Fm-3m SrF2(110) grown on C2/m Ga2O3(100) was studied in r²SCAN+rVV10, where its work of interfacial separation equals 0.73 J m-2, its minimum distance across the interface d_min equals 1.95 Å and its interfacial dipole equals -1.56 eV.
R-3m LaCuO2(01-12) on F-43m InP(100) was studied in r²SCAN+rVV10, where its work of interfacial separation equals 0.898 J m-2, its minimum distance across the interface d_min equals 2.20 Å and its interfacial dipole equals -1.22 eV.